First-principles data

AsCuGeZr [P4/nmm] by DFT (r2SCAN) -> rms displacement of As along c at 298 K 0.077 Å, u$_{rms}$ of As perpendicular to c at 298 K 0.065 Å
AgSnSeF [P4/nmm], holes by HSE06+SOC -> highest power factor normalised by the relaxation time at 300 K 37 ×10¹⁰ W/(m K² s), highest power factor normalised by the relaxation time at 600 K 70 ×10¹⁰ W/(m K² s), highest power factor normalised by the relaxation time at 900 K 94 ×10¹⁰ W/(m K² s)
CaMn3SiGe3O12 [R-3] by DFT (PBEsol) (remark: not the ground state) -> elastic stiffness coefficient c$_{44}$ 112.0 GPa, largest on-site spin moment 4.226 Bohr magnetons, ν$_{VRH}$ 0.261, polycrystalline longitudinal elastic wave velocity v$_{l}$ 8.065 km s⁻¹, polycrystalline shear wave velocity 4.585 km s⁻¹, θ$_{D}$ from elastic constants 713.0 K
ZnO (10$\bar{1}$0) covered by VRh by r2SCAN with HSE06 band edges (remark: this method failed its lab check) -> Schottky barrier to the conduction band -0.07 eV, Schottky barrier to the valence band 2.57 eV
beta-NaFeO2-type MgN$_{2}$Sn, electrons as charge carriers by r2SCAN+SOC -> highest power factor normalised by the relaxation time at 300 K 1.7 ×10¹⁰ W/(m K² s), highest power factor normalised by the relaxation time at 600 K 4.7 ×10¹⁰ W/(m K² s), highest power factor normalised by the relaxation time at 900 K 8.5 ×10¹⁰ W/(m K² s)
LiNaS$_{4}$W [Cmcm] by r2SCAN+rVV10 -> hole eff. mass (a direction) 1.2 mₑ, hole effective mass along b 1.3 mₑ, effective hole mass along the crystallographic c axis 1.6 mₑ
Pd$_{2}$Ti$_{3}$W [Cmmm], P = 4.5 GPa by SG4 -> cell volume per atom 15 Å³ per atom
Bi$_{2}$Hf$_{6}$Mn [P$\bar{6}$2m] by DFT (r2SCAN) -> bismuth 6p occupation number per atom 3.6, band center ε_6p − E$_{F}$ of occupied Bi states -3.88 eV
FePt (001)/YOF (0001) stack by r2SCAN+rVV10 (remark: this method failed a lab check: work of separation) -> work of separation per unit area 0.637 J m⁻²
antifluorite K2PtCl6 [Fm-3m], interstitial K by r2SCAN+rVV10 with HSE06 band edges (remark: further charges may be stable) -> 300 K emission peak width (FWHM) for capture of a VBM hole by the 0 charge state 0.53 eV
AuCaGeLa [F$\bar{4}$3m] by DFT (r2SCAN) -> real part ε$_{1}$ of the complex permittivity for 633 nm light 4.1, absorptive part ε$_{2}$ of the complex permittivity for 633 nm light 18
Al$_{4}$As$_{3}$Bi$_{2}$In [Imm2] by LAK -> directional harmonic mean hole mass ⟨1/m$_{h}$*⟩⁻¹ 0.141 mₑ
Al$_{6}$As$_{7}$Ga [I$\bar{4}$m2], neutral antisite aluminum on the arsenic sublattice (site 1 of 4), relative to the pure elements, supercell of 28 atoms by DFT (PBEsol) -> energy of formation 3.0 eV
In2AmTe4 [Cccm] by r2SCAN+rVV10 -> DOS at E$_{F}$ 0.077 per eV per atom
I$_{2}$Mg$_{3}$Te$_{2}$ [Pmn2$_{1}$] by r2SCAN+rVV10 -> D$_{calc}$ 3.86 g/cm³, formation energy with respect to competing phases 120 meV/atom, cohesive energy 2.90 eV per atom
Ag$_{2}$Br$_{6}$Ni [P2$_{1}$/c] by r2SCAN+U+rVV10 -> heat of formation -0.4 eV per atom
AuF$_{6}$Sb [P$\bar{1}$] by DFT (r2SCAN) -> calculated energy gap 1.8 eV
Ac$_{5}$O$_{12}$Ru$_{2}$ [C2/m] by hybrid DFT (HSE06) -> calculated smallest direct gap 1.77 eV
CaMnSn [P4/nmm] by DFT (r2SCAN) -> site-averaged Mn spin moment (incl. induced contributions) 4.56 Bohr magnetons
Nd$_{2}$Te$_{5}$ [Cmcm] by r2SCAN+rVV10 -> spectral position of the reflectivity minimum 540 nm, reflectivity at the dip 24 %
BiPd$_{8}$Sn$_{2}$ [C2/m] by DFT (r2SCAN) -> ⟨ε$_{2}$^inter⟩ (800–2500 nm) 33
Zr5Ru6Ga [Immm] by DFT (r2SCAN) -> spectral position of the reflectivity minimum 500 nm, reflectivity at the dip 49 %
Pb (100)/ScGe (010) stack by r2SCAN+rVV10 -> work of separation per unit area 1.26 J m⁻², shortest film–substrate distance 2.97 Å, work function of Pb minus that of ScGe 0.972 eV
Fe$_{2}$Sc$_{7}$Se$_{2}$ [Imm2] by DFT (r2SCAN) -> Sc 3d partial density of states at the Fermi level per eV per Sc atom 0.44, Fe 3d partial density of states at the Fermi level per eV per Fe atom 0.24, Se 4p partial density of states at the Fermi level per eV per Se atom 0.038